DFT results

cubic Ca6Sn2O (space group Fm-3m) / r2SCAN shifted to the HSE06 gap / α_direct at λ = 589 nm 40 per μm / maximum theoretical PV efficiency for a 0.5-micrometer-thick absorber (direct absorption only) 19.0 %
cubic TlPt3O4 (space group Fm-3m) / r2SCAN shifted to the HSE06 gap + SOC / α_direct at λ = 589 nm 2.7 per μm / maximum theoretical PV efficiency for a 0.5-micrometer-thick absorber (direct absorption only) 24.9 %
cubic LiAlCr4Te8 (space group F-43m) / r2SCAN+rVV10 shifted to the HSE06 gap / α_direct at λ = 589 nm 31 per μm / maximum theoretical PV efficiency for a 0.5-micrometer-thick absorber (direct absorption only) 9.7 %
cubic Rb4Pa3US12 (space group Im-3m) / r2SCAN+rVV10 shifted to the HSE06 gap / α_direct at λ = 589 nm 10 per μm / maximum theoretical PV efficiency for a 0.5-micrometer-thick absorber (direct absorption only) 26.7 %
monoclinic Cs5N2I4 (space group P2/m) / r2SCAN+rVV10 shifted to the HSE06 gap / α_direct at λ = 589 nm 0.068 per μm
cubic K2MgPuO6 (space group Fm-3m) / r2SCAN shifted to the HSE06 gap + SOC / α_direct at λ = 589 nm 9.8 per μm / maximum theoretical PV efficiency for a 0.5-micrometer-thick absorber (direct absorption only) 23.2 %
cubic Na3Sb / r2SCAN+rVV10 shifted to the HSE06 gap / α_direct at λ = 589 nm 6.4 per μm / maximum theoretical PV efficiency for a 0.5-micrometer-thick absorber (direct absorption only) 30.8 %